Calculations on Fe(TeO3)F in P2_1/c with r2SCAN+U yield a vibrational free energy at 50 K of 62 meV atom⁻¹, a vibrational free energy at 100 K of 60 meV atom⁻¹, a vibrational free energy at 200 K of 50 meV atom⁻¹, a vibrational free energy at 298 K of 32 meV atom⁻¹, a vibrational free energy at 600 K of -60 meV atom⁻¹ and a vibrational free energy at 1000 K of -239 meV atom⁻¹.

Calculations on MnVO4 in Imma with r2SCAN+U yield a vibrational free energy at 50 K of 76 meV atom⁻¹, a vibrational free energy at 100 K of 75 meV atom⁻¹, a vibrational free energy at 200 K of 68 meV atom⁻¹, a vibrational free energy at 298 K of 55 meV atom⁻¹, a vibrational free energy at 600 K of -21 meV atom⁻¹ and a vibrational free energy at 1000 K of -175 meV atom⁻¹.

Calculations on Mn2FeWO6 in P1 with r2SCAN+U yield a vibrational free energy at 50 K of 61 meV atom⁻¹, a vibrational free energy at 100 K of 59 meV atom⁻¹, a vibrational free energy at 200 K of 49 meV atom⁻¹, a vibrational free energy at 298 K of 31 meV atom⁻¹, a vibrational free energy at 600 K of -62 meV atom⁻¹ and a vibrational free energy at 1000 K of -241 meV atom⁻¹.

With DFT-r2SCAN, we obtain for NaCdVO4 in Cmcm a vibrational free energy at 50 K of 63 meV atom⁻¹, a vibrational free energy at 100 K of 61 meV atom⁻¹, a vibrational free energy at 200 K of 48 meV atom⁻¹, a vibrational free energy at 298 K of 28 meV atom⁻¹, a vibrational free energy at 600 K of -71 meV atom⁻¹ and a vibrational free energy at 1000 K of -258 meV atom⁻¹.

Calculations on CuScZrS4 in Imma with DFT-r2SCAN yield a vibrational free energy at 50 K of 39 meV atom⁻¹, a vibrational free energy at 100 K of 37 meV atom⁻¹, a vibrational free energy at 200 K of 22 meV atom⁻¹, a vibrational free energy at 600 K of -120 meV atom⁻¹ and a vibrational free energy at 1000 K of -333 meV atom⁻¹.

Calculations on zinc-blende MgTe with r2SCAN+rVV10 yield a vibrational free energy at 50 K of 29 meV atom⁻¹, a vibrational free energy at 100 K of 23 meV atom⁻¹, a vibrational free energy at 200 K of -1 meV atom⁻¹, a vibrational free energy at 298 K of -35 meV atom⁻¹, a vibrational free energy at 600 K of -182 meV atom⁻¹ and a vibrational free energy at 1000 K of -437 meV atom⁻¹.

With DFT-r2SCAN, we obtain for RbNbO3 in P-1 a vibrational free energy at 50 K of 58 meV atom⁻¹, a vibrational free energy at 100 K of 55 meV atom⁻¹, a vibrational free energy at 200 K of 40 meV atom⁻¹, a vibrational free energy at 298 K of 17 meV atom⁻¹, a vibrational free energy at 600 K of -90 meV atom⁻¹ and a vibrational free energy at 1000 K of -288 meV atom⁻¹.

Calculations on Cu2ZnHfS4 in I-42m with DFT-r2SCAN yield a vibrational free energy at 50 K of 36 meV atom⁻¹, a vibrational free energy at 100 K of 31 meV atom⁻¹, a vibrational free energy at 200 K of 12 meV atom⁻¹, a vibrational free energy at 298 K of -18 meV atom⁻¹, a vibrational free energy at 600 K of -150 meV atom⁻¹ and a vibrational free energy at 1000 K of -384 meV atom⁻¹.

With DFT-r2SCAN, we obtain for Nb14S5 in Pnma a vibrational free energy at 50 K of 39 meV atom⁻¹, a vibrational free energy at 100 K of 37 meV atom⁻¹, a vibrational free energy at 200 K of 23 meV atom⁻¹, a vibrational free energy at 298 K of -1 meV atom⁻¹, a vibrational free energy at 600 K of -116 meV atom⁻¹ and a vibrational free energy at 1000 K of -327 meV atom⁻¹.

With r2SCAN+U, we obtain for YBiNi2O6 in R3 a vibrational free energy at 50 K of 61 meV atom⁻¹, a vibrational free energy at 100 K of 59 meV atom⁻¹, a vibrational free energy at 200 K of 50 meV atom⁻¹, a vibrational free energy at 298 K of 34 meV atom⁻¹, a vibrational free energy at 600 K of -55 meV atom⁻¹ and a vibrational free energy at 1000 K of -229 meV atom⁻¹.

With r2SCAN+rVV10, we obtain for Rb3Ru2Cl9 in P63/mmc a vibrational free energy at 50 K of 30 meV atom⁻¹, a vibrational free energy at 100 K of 25 meV atom⁻¹, a vibrational free energy at 200 K of 2 meV atom⁻¹, a vibrational free energy at 298 K of -31 meV atom⁻¹, a vibrational free energy at 600 K of -174 meV atom⁻¹ and a vibrational free energy at 1000 K of -424 meV atom⁻¹.

Calculations on AgNi2TeO6 in P1 with r2SCAN+U yield a vibrational free energy at 50 K of 64 meV atom⁻¹, a vibrational free energy at 100 K of 62 meV atom⁻¹, a vibrational free energy at 200 K of 53 meV atom⁻¹, a vibrational free energy at 298 K of 37 meV atom⁻¹, a vibrational free energy at 600 K of -51 meV atom⁻¹ and a vibrational free energy at 1000 K of -223 meV atom⁻¹.

With r2SCAN+rVV10, we obtain for Cs2NaYSb2 in Ibam a vibrational free energy at 50 K of 15 meV atom⁻¹, a vibrational free energy at 100 K of 6 meV atom⁻¹, a vibrational free energy at 200 K of -28 meV atom⁻¹, a vibrational free energy at 298 K of -74 meV atom⁻¹, a vibrational free energy at 600 K of -258 meV atom⁻¹ and a vibrational free energy at 1000 K of -562 meV atom⁻¹.

With DFT-r2SCAN, we obtain for ordered Hg0.5Zn0.5S in Pna2_1 a vibrational free energy at 50 K of 32 meV atom⁻¹, a vibrational free energy at 100 K of 26 meV atom⁻¹, a vibrational free energy at 200 K of 3 meV atom⁻¹, a vibrational free energy at 298 K of -29 meV atom⁻¹, a vibrational free energy at 600 K of -173 meV atom⁻¹ and a vibrational free energy at 1000 K of -421 meV atom⁻¹.

With DFT-r2SCAN, we obtain for Nb2O3 in C2/c a vibrational free energy at 50 K of 69 meV atom⁻¹, a vibrational free energy at 100 K of 68 meV atom⁻¹, a vibrational free energy at 200 K of 62 meV atom⁻¹, a vibrational free energy at 298 K of 49 meV atom⁻¹, a vibrational free energy at 600 K of -28 meV atom⁻¹ and a vibrational free energy at 1000 K of -185 meV atom⁻¹.

Calculations on MgSeO3 in Pnma with DFT-r2SCAN yield a vibrational free energy at 50 K of 70 meV atom⁻¹, a vibrational free energy at 100 K of 69 meV atom⁻¹, a vibrational free energy at 200 K of 61 meV atom⁻¹, a vibrational free energy at 298 K of 46 meV atom⁻¹, a vibrational free energy at 600 K of -34 meV atom⁻¹ and a vibrational free energy at 1000 K of -196 meV atom⁻¹.

With DFT-r2SCAN, we obtain for Hf3GaC in Cmcm a vibrational free energy at 50 K of 41 meV atom⁻¹, a vibrational free energy at 100 K of 37 meV atom⁻¹, a vibrational free energy at 200 K of 20 meV atom⁻¹, a vibrational free energy at 298 K of -8 meV atom⁻¹, a vibrational free energy at 600 K of -132 meV atom⁻¹ and a vibrational free energy at 1000 K of -356 meV atom⁻¹.

With r2SCAN+U, we obtain for MgMnP2O7 in C2 a vibrational free energy at 50 K of 92 meV atom⁻¹, a vibrational free energy at 100 K of 91 meV atom⁻¹, a vibrational free energy at 200 K of 84 meV atom⁻¹, a vibrational free energy at 298 K of 70 meV atom⁻¹ and a vibrational free energy at 1000 K of -149 meV atom⁻¹.

With DFT-r2SCAN, we obtain for Ti5Ga3 in P6_3/mcm a vibrational free energy at 50 K of 36 meV atom⁻¹, a vibrational free energy at 100 K of 34 meV atom⁻¹, a vibrational free energy at 200 K of 19 meV atom⁻¹, a vibrational free energy at 298 K of -6 meV atom⁻¹, a vibrational free energy at 600 K of -126 meV atom⁻¹ and a vibrational free energy at 1000 K of -343 meV atom⁻¹.

With DFT-r2SCAN, we obtain for Cu2CdGeTeS3 in Cm a vibrational free energy at 50 K of 32 meV atom⁻¹, a vibrational free energy at 100 K of 27 meV atom⁻¹, a vibrational free energy at 200 K of 6 meV atom⁻¹, a vibrational free energy at 298 K of -25 meV atom⁻¹, a vibrational free energy at 600 K of -164 meV atom⁻¹ and a vibrational free energy at 1000 K of -407 meV atom⁻¹.

With DFT-r2SCAN, we obtain for ordered MgSn0.5Si0.5P2 in I-4 a vibrational free energy at 50 K of 49 meV atom⁻¹, a vibrational free energy at 100 K of 46 meV atom⁻¹, a vibrational free energy at 200 K of 34 meV atom⁻¹, a vibrational free energy at 298 K of 13 meV atom⁻¹, a vibrational free energy at 600 K of -92 meV atom⁻¹ and a vibrational free energy at 1000 K of -289 meV atom⁻¹.